{"formula": "BiO₆P₂", "sg": "Cmcm, #63", "xc": "DFT-r2SCAN", "optical dielectric constant (real part, 633 nm)": 3.0, "ε_2 at 633 nm": 0.05}
{"formula": "AgBaGa", "sg": "P2₁3, #198", "xc": "DFT-r2SCAN", "optical dielectric constant (real part, 633 nm)": -1.5, "ε_2 at 633 nm": 21}
{"formula": "Au₄PdSn", "sg": "C2/m, #12", "xc": "DFT-r2SCAN", "optical dielectric constant (real part, 633 nm)": -9.3, "ε_2 at 633 nm": 15}
{"formula": "La₂MgOSc", "sg": "P4/mmm, #123", "xc": "DFT-r2SCAN", "optical dielectric constant (real part, 633 nm)": -4.5, "ε_2 at 633 nm": 23}
{"formula": "GaMg₂Pd₈", "sg": "C2/m, #12", "xc": "DFT-r2SCAN", "optical dielectric constant (real part, 633 nm)": -7.5, "ε_2 at 633 nm": 19}
{"formula": "Al₃Ir₂Y₂", "sg": "C2/m, #12", "xc": "DFT-r2SCAN", "optical dielectric constant (real part, 633 nm)": -1.4, "ε_2 at 633 nm": 13}
{"formula": "AgInSr₂", "sg": "P2₁/m, #11", "xc": "DFT-r2SCAN", "optical dielectric constant (real part, 633 nm)": -5.8, "ε_2 at 633 nm": 10}
{"formula": "NbRu₃Sc₂", "sg": "Cmmm, #65", "xc": "DFT-r2SCAN", "optical dielectric constant (real part, 633 nm)": 8.7, "ε_2 at 633 nm": 26}
{"formula": "AgIr₃La₂Sb₄", "sg": "P4̄m2, #115", "xc": "DFT-r2SCAN", "optical dielectric constant (real part, 633 nm)": 4.0, "ε_2 at 633 nm": 12}
{"formula": "GaRh₂Zn", "sg": "P4/mmm, #123", "xc": "DFT-r2SCAN", "optical dielectric constant (real part, 633 nm)": 1.9, "ε_2 at 633 nm": 17}